Calculated properties

| formula | symmetry | functional | ΔE$_{f}$ [eV atom⁻¹] |
|---|---|---|---|
| NiRuW$_{2}$ | P4/mmm | PBEsol | -0.01 |
| perovskite MnO$_{3}$Tm | - | r2SCAN+U | -3.10 |
| PdC$_{10}$N$_{2}$H$_{8}$I$_{2}$Cl$_{2}$ | P-1 | r2SCAN+rVV10 | -0.06 |
| chalcopyrite LiGaTe2 | I-42d | r2SCANh | -0.78 |